Computed values

According to r2SCAN, ordered ZrSi₁.₅Ge₀.₅ in Amm2 has a unit cell volume (12 atoms) of 205.4 Å³.
According to r2SCAN, VNiPt₇ in P312 has a unit cell volume of 131.9 Å³ and a number of atoms in the cell of 9.
At the r²SCAN+rVV10 level, C₁₀H₁₈AgN₃O₆ in P1̄ shows a unit cell volume (Z = 2) of 660.4 Å³.
According to EAM (force field), W₃Ti in R3̄m has a unit cell volume (hexagonal axes, Z = 3) of 195.1 Å³.
At the r2SCAN level, Li8SO3 in Pm-3m shows a unit cell volume of 116.9 Å³ and a number of formula units Z of 1.
At the r2SCAN level, USbSe in P4/nmm shows a unit cell volume (Z = 2) of 158.2 Å³ and a volume per atom of 26.36 Å³.
According to r²SCAN+rVV10, RbTa2PSe2 in P63/mmc has a unit cell volume (Z = 2) of 245.3 Å³ and a volume per atom of 20.44 Å³.
At the r2SCAN level, AuPAs in P3m1 shows a unit cell volume (Z = 1) of 53.67 Å³.
At the r²SCAN+rVV10 level, C₁₁H₁₂O₃ in C2 shows a unit cell volume of 870.5 Å³ and a number of atoms in the cell of 104.
At the PET-MAD-S 1.6+D3(BJ) (machine-learned potential) level, orthorhombic CHN shows a unit cell volume of 80.87 Å³ and a number of formula units Z of 2.
At the SevenNet-0 (machine-learned potential) level, In₂GaN₃ in Imm2 shows a unit cell volume (12 atoms) of 174.9 Å³.
At the r2SCAN level, PaSc3Ir4Sb4 in P-43m shows a unit cell volume (12 atoms) of 261.7 Å³.
At the r2SCAN level, Hf₂CrAg in P4/mmm shows a unit cell volume of 71.61 Å³ and a number of formula units Z of 1.
At the r²SCAN+rVV10 level, K2Er2PaS6 in C2/m shows a unit cell volume (Z = 2) of 608.3 Å³.
At the PBEsol level, In4CN3 in Pm-3m shows a unit cell volume of 102.4 Å³ and a number of atoms in the cell of 8.
According to HSE12s, Ti₂Pt₂PbSi in P4̄m2 has a unit cell volume (Z = 1) of 110.1 Å³.
According to r2SCAN, Ti₃N₂ in R3̄c has a unit cell volume (hexagonal axes) of 333.6 Å³ and a number of formula units Z of 6.
At the r2SCAN level, MgCuP in P63mc shows a unit cell volume of 89.10 Å³ and a number of formula units Z of 2.
According to r2SCAN, Ba3MgAg2 in P4/mmm has a unit cell volume (6 atoms) of 218.9 Å³ and a volume per atom of 36.49 Å³.
At the r²SCAN+U level, PuTiF₆ in P1̄ shows a unit cell volume of 128.8 Å³, a number of atoms in the cell of 8 and a volume per atom of 16.10 Å³.
At the bond-order (force field) level, CdZnTe2 in P3m1 shows a unit cell volume (4 atoms) of 122.8 Å³.
At the r2SCAN level, ScZrP2 in R-3m shows a unit cell volume (hexagonal axes, Z = 3) of 223.3 Å³.
According to PET-OMAD-S (machine-learned potential), In₃AlAs₂Sb₂ in P3m1 has a unit cell volume of 239.0 Å³ and a number of formula units Z of 1.
At the PBEsol level, AgLaW₂Se₈ in I4̄ shows a unit cell volume (Z = 2) of 619.8 Å³.